Q: What does r2SCAN give for Li3Tl (Pm-3m)?
A: The D_calc is 4.91 g cm⁻³, the E_coh is 1.92 eV/atom and the total density of states (TDOS) at EF is 0.40 per eV per atom.

Task: estimate the PBE result for Li2BC (R3m) (wavelength: 633, thickness: 10).
Answer: CIE b* 58, C*ab 58, integrated solar absorptance A_sol of an optically flat surface 41 %, daylight transmission through a film of thickness 10 nm 96 % and width of the photon-energy range with indefinite permittivity 1.22 eV